Calculated properties

Compound  Space group  Theory  Remark  Result
tetrahedrite Cu<sub>12</sub>Sb<sub>4</sub>S<sub>13</sub>  -  SCAN  -  conventional cell volume (58 atoms) 1085 Å³
YGe (yttrium germanide)  Cmcm, no. 63  r²SCAN  -  conventional cell volume (16 atoms) 365.6 Å³
HfPd<sub>2</sub>Cu intermetallic  P4/mmm, no. 123  GGA-PBEsol  -  conventional cell volume (Z = 1) 61.14 Å³
La<sub>2</sub>Ni<sub>2</sub>Al intermetallic  P4/mbm, no. 127  r²SCAN  -  conventional cell volume 213.2 Å³; number of formula units Z 2; volume per atom 21.32 Å³
Ir<sub>2</sub>PdNi<sub>3</sub>Si<sub>3</sub> (iridium palladium nickel silicide)  Amm2, no. 38  PET-OMat-S (machine-learned potential)  -  conventional cell volume 225.5 Å³; number of atoms in the cell 18
LiBi<sub>4</sub>Nb<sub>3</sub>O<sub>14</sub> (lithium bismuth niobium oxide)  C2/c, no. 15  r²SCAN  -  conventional cell volume (88 atoms) 1202 Å³; volume per atom 13.65 Å³
Nb2SC MAX phase  P63/mmc  GGA-PBEsol  -  conventional cell volume 106.8 Å³; number of atoms in the cell 8; volume per atom 13.35 Å³
La<sub>2</sub>Mn<sub>3</sub>CoGe<sub>4</sub> (lanthanum manganese cobalt germanide)  C222, no. 21  r²SCAN  -  conventional cell volume 386.4 Å³; number of atoms in the cell 20
La<sub>2</sub>CuAu<sub>2</sub> intermetallic  C2/m, no. 12  r²SCAN  -  conventional cell volume (Z = 4) 494.2 Å³; volume per atom 24.71 Å³
Hf3CoRu2B3  Amm2  GGA-PBEsol  -  conventional cell volume 221.3 Å³; number of formula units Z 2
rock-salt cesium bromide  -  PET-OMAD-S (machine-learned potential)  -  conventional cell volume 371.4 Å³; number of formula units Z 4; volume per atom 46.42 Å³
Nb3CuFe2  P4/mmm  r²SCAN  -  conventional cell volume 88.46 Å³; number of atoms in the cell 6; volume per atom 14.74 Å³
L10 InMg  -  SevenNet-0 (machine-learned potential)  -  conventional cell volume 47.36 Å³; number of formula units Z 1
PdZn<sub>3</sub>Al<sub>12</sub> intermetallic  P4/mmm, no. 123  r²SCAN  -  conventional cell volume (16 atoms) 248.5 Å³; volume per atom 15.53 Å³
CaY<sub>2</sub>Te<sub>3</sub> (calcium yttrium telluride)  C2/m, no. 12  r2SCAN+rVV10  -  conventional cell volume (Z = 4) 711.1 Å³; volume per atom 29.63 Å³
Heusler Ni<sub>2</sub>TiIn  -  r²SCAN  -  conventional cell volume 223.2 Å³; number of formula units Z 4
BaMgF2  R-3m  PET-MAD-S 1.6 (machine-learned potential)  -  conventional cell volume (hexagonal axes, Z = 3) 284.7 Å³; volume per atom 23.72 Å³
Ti<sub>2</sub>NiCN<sub>2</sub>  P3m1, no. 156  PET-OMat-S (machine-learned potential)  -  conventional cell volume 61.04 Å³; number of formula units Z 1; volume per atom 10.17 Å³
CuZn<sub>3</sub>Te<sub>4</sub> (copper zinc telluride)  P-43m, no. 215  DFT-LDA  -  conventional cell volume 211.5 Å³; number of formula units Z 1
Co<sub>2</sub>AgSi<sub>4</sub> (cobalt silver silicide)  R-3m, no. 166  DFT-LDA  -  conventional cell volume (hexagonal axes) 285.5 Å³; number of atoms in the cell 21
CdZnS2  P-4m2  GGA-PBEsol  -  conventional cell volume (4 atoms) 87.48 Å³
lead  Im-3m, no. 229  LAK  -  conventional cell volume (2 atoms) 70.30 Å³
CuAu-I-type MnPd  -  GGA-PBEsol  not the ground state  conventional cell volume 28.91 Å³; number of atoms in the cell 2
K<sub>2</sub>AcClF<sub>4</sub>  P4/mmm, no. 123  r2SCAN+rVV10  -  conventional cell volume 162.6 Å³; number of atoms in the cell 8
La<sub>3</sub>As<sub>2</sub>Sb  P-3m1, no. 164  MACE-MPA-0 (machine-learned potential)  -  conventional cell volume 189.2 Å³; number of atoms in the cell 6
Ir<sub>2</sub>CoNiAl<sub>4</sub> intermetallic  P4mm, no. 99  GGA-PBEsol  -  conventional cell volume 99.82 Å³; number of formula units Z 1; volume per atom 12.48 Å³
In<sub>6</sub>N<sub>3</sub>PAs<sub>2</sub>  P31m, no. 157  r²SCAN  -  conventional cell volume 253.3 Å³; number of atoms in the cell 12
CoNi intermetallic  R-3m, no. 166  MS1  -  conventional cell volume (hexagonal axes, 6 atoms) 62.72 Å³; volume per atom 10.45 Å³
Li<sub>2</sub>TiN<sub>2</sub> (lithium titanium nitride)  Pmma, no. 51  HSE  -  conventional cell volume (10 atoms) 105.1 Å³; volume per atom 10.51 Å³
CaAg2GeS4  I222  r²SCAN  -  conventional cell volume (Z = 2) 350.1 Å³
Ti<sub>2</sub>SnSe<sub>6</sub> (titanium tin selenide)  P-31m, no. 162  rev-vdW-DF2  -  conventional cell volume (9 atoms) 209.1 Å³; volume per atom 23.23 Å³
β-Sr<sub>2</sub>VO<sub>4</sub>  -  r2SCAN+U  -  conventional cell volume (Z = 8) 825.4 Å³